{"compound": "Hg2Cd4SeTe5", "space_group": "P3m1", "method": "GGA-PBEsol", "unit cell volume (Z = 1) [Å³]": 399.3, "volume per atom [Å³]": 33.28}
{"compound": "La4Pt4Bi3Sb", "space_group": "P-43m", "method": "GGA-PBEsol", "unit-cell volume (12 atoms) [Å³]": 320.2, "volume per atom [Å³]": 26.68}
{"compound": "BaZn2P2", "space_group": "P-3m1", "method": "GGA-PBE", "unit cell volume (5 atoms) [Å³]": 112.0}
{"compound": "TlSmO2", "space_group": "R-3m", "method": "r²SCAN", "conventional cell volume (hexagonal axes) [Å³]": 214.9, "number of formula units Z": 3}
{"compound": "LaZnSi", "space_group": "P4/nmm", "method": "r²SCAN", "unit cell volume [Å³]": 138.6, "number of formula units Z": 2}
{"compound": "AgLi3Se2", "space_group": "R-3m", "method": "GGA-PBEsol", "conventional cell volume (hexagonal axes, Z = 3) [Å³]": 304.9}
{"compound": "TaSbO5", "space_group": "Pm", "method": "GGA-PBE", "conventional cell volume (7 atoms) [Å³]": 98.89, "volume per atom [Å³]": 14.13}
{"compound": "MoGeBi", "space_group": "Cccm", "method": "r²SCAN+rVV10", "unit-cell volume (Z = 48) [Å³]": 3132}
{"compound": "NbMoAs2", "space_group": "P3m1", "method": "HSE12s", "unit cell volume (8 atoms) [Å³]": 131.1}
{"compound": "Ru2InSn", "space_group": "Fm-3m", "method": "r²SCAN", "volume of the unit cell (Z = 4) [Å³]": 261.3, "volume per atom [Å³]": 16.33}
{"compound": "InGa5N6", "space_group": "Cm", "method": "GFN1-xTB (tight binding)", "volume of the unit cell [Å³]": 326.1, "number of atoms in the cell": 24}
{"compound": "B2 LaS", "method": "r²SCAN", "volume of the conventional unit cell [Å³]": 46.30, "number of atoms in the cell": 2, "volume per atom [Å³]": 23.15}
{"compound": "Lu2Zr2Se7", "space_group": "Fd-3m", "method": "SevenNet-l3i5 (machine-learned potential)", "volume of the conventional unit cell (Z = 8) [Å³]": 2368}
{"compound": "Sr2Hf7O16", "space_group": "R-3", "method": "MACE-MPA-0 (machine-learned potential)", "conventional cell volume (hexagonal axes, 75 atoms) [Å³]": 952.2}
{"compound": "Sc2AlGaSb4", "space_group": "P3m1", "method": "MACE-MPA-0 (machine-learned potential)", "volume of the conventional unit cell [Å³]": 790.3, "number of formula units Z": 3}
{"compound": "TeCl4", "space_group": "C2/c", "method": "HSEsol", "unit cell volume (80 atoms) [Å³]": 2721}
{"compound": "BaPb5O6", "space_group": "C2/m", "method": "HSE", "cell volume (Z = 2) [Å³]": 462.1, "volume per atom [Å³]": 19.25}
{"compound": "CuBiSCl2", "space_group": "Cmcm", "method": "LDA", "volume of the unit cell (Z = 4) [Å³]": 404.7}
{"compound": "AuBiP2O7", "space_group": "C2", "method": "GGA-PBEsol", "conventional cell volume (22 atoms) [Å³]": 309.4}
{"compound": "LiMgCuBe3", "space_group": "R-3m", "method": "r²SCAN", "conventional cell volume (hexagonal axes, Z = 6) [Å³]": 417.6}
{"compound": "Y3TlZnAs2P2", "space_group": "Cmm2", "method": "GGA-PBEsol", "unit cell volume (Z = 2) [Å³]": 541.1, "volume per atom [Å³]": 30.06}
{"compound": "Mg2Cd3S2Se3", "space_group": "R3m", "method": "GGA-PBEsol", "cell volume (hexagonal axes) [Å³]": 776.7, "number of atoms in the cell": 30}
{"compound": "HfAg2", "space_group": "P4/nmm", "method": "GGA-PBEsol", "unit cell volume (Z = 2) [Å³]": 110.0}
{"compound": "PbSnZr2O6", "space_group": "R3m", "method": "GGA-PBEsol", "unit-cell volume (hexagonal axes, 30 atoms) [Å³]": 435.7}
{"compound": "Cs24Pr7CrO24", "space_group": "Cm", "method": "r²SCAN0", "unit cell volume (112 atoms) [Å³]": 3104, "volume per atom [Å³]": 27.71}
{"compound": "WBe2C2", "space_group": "P63/mmc", "method": "r²SCAN", "conventional cell volume [Å³]": 162.0, "number of atoms in the cell": 20}
{"compound": "Sc2ZnGeO6", "space_group": "R3", "method": "SevenNet-l3i5 (machine-learned potential)", "conventional cell volume (hexagonal axes) [Å³]": 348.0, "number of formula units Z": 3}
{"compound": "CdMnSeTe", "space_group": "P3m1", "method": "MACE-MPA-0 (machine-learned potential)", "unit cell volume [Å³]": 252.7, "number of formula units Z": 2, "volume per atom [Å³]": 31.59}
{"compound": "K4ZnP2", "space_group": "R-3m", "method": "MACE-MPA-0 (machine-learned potential)", "cell volume (hexagonal axes) [Å³]": 717.8, "number of atoms in the cell": 21}
{"compound": "Ti2O3", "space_group": "C2/m", "method": "r²SCAN+U", "volume of the conventional unit cell (Z = 8) [Å³]": 448.4}
{"compound": "SnSiC2", "space_group": "P-4m2", "method": "MACE-MPA-0 (machine-learned potential)", "volume of the unit cell [Å³]": 53.16, "number of formula units Z": 1}
{"compound": "V7WCN5", "space_group": "Amm2", "method": "r²SCAN", "cell volume V (Z = 2) [Å³]": 276.2, "volume per atom [Å³]": 9.863}